Computed values

| Crystal | Space group | Theory | Intraband plasma frequency [eV] | Fermi velocity v_F (rms) [×10⁵ m/s] | ρλ [×10⁻¹⁶ Ω m²] | Minimum plasma energy ħω_p [eV] | Maximum Drude plasma frequency [eV] | Product of bulk resistivity and mean free path (ρ_0λ) along the optimal axis [×10⁻¹⁶ Ω m²] |
|---|---|---|---|---|---|---|---|---|
| Mg2Au3Zn2 | Cmmm | DFT (r2SCAN) | 7.55 | 12.2 | 11.0 | 7.10 | 8.09 | 9.58 |